{"compound": "M'-TaLuO4", "space_group": "P2/c", "system": "neutral vacancy on the tantalum sublattice, 24-atom supercell, elemental reference states", "method": "r2SCAN meta-GGA", "defect formation energy [eV]": 17.86}